Task: estimate the r2SCAN+rVV10 result for CsCuInCl6 (space group No. 5).
Answer: effective density of states in the valence band at room temperature 1.1e+21 cm⁻³, splitting between the top valence band and the next same-spin band 0.25 eV and energy offset to the valence-band maximum of the other spin channel 0.05 eV

Task: estimate the r2SCAN with spin–orbit coupling result for BaAg2SnSe2S2 (space group No. 5) (remark: The undoped crystal's own electrons and holes change the coefficient by 10 μV/K or more up to 10¹⁸ per cm³ at 900 K, and the second set's often at heavier doping and lower temperature too. Those values hang on the gap, and on giving electrons and holes the same relaxation time. r2SCAN usually makes a gap too narrow. HSE06 gives these bands a gap of 1.14 eV).
Answer: undoped electrical conductivity over relaxation time at room temperature 5.7e-06 ×10¹⁸ per Ω m s, undoped electrical conductivity over relaxation time at 600 K 0.0064 ×10¹⁸ per Ω m s and undoped electrical conductivity over relaxation time at 900 K 0.083 ×10¹⁸ per Ω m s